Calculated properties

Within r²SCAN+rVV10, C6H14ClEuN10O7 in P-1 is found to have a distance to the convex hull of 187 meV per atom, a cohesive energy of 4.48 eV/atom and a volumetric mass density of 2.27 g/cc.
Within SCAN, Sc₃Sb₂Se in No. 164 is found to have a ΔEf of -1.28 eV/atom.
Within r2SCAN, Mg2Pd5Sb2 in P4/mmm is found to have a reflectivity (450 nm) of 58 %, a reflectivity (550 nm) of 60 %, a reflectivity (633 nm) of 66 % and a reflectivity (650 nm) of 67 %.
Within r²SCAN+rVV10, MnInTiTe3 in P21/m is found to have a Mn 3d PDOS per atom integrated over occupied states of 5.5, a VBM-referenced center of mass of the occupied Mn 3d partial DOS of -3.26 eV, an In 5s PDOS per atom integrated over occupied states of 1.8, a VBM-referenced center of mass of the occupied In 5s partial DOS of -3.76 eV, an In 5p PDOS per atom integrated over occupied states of 1.2 and a Ti 3d PDOS per atom integrated over occupied states of 2.8.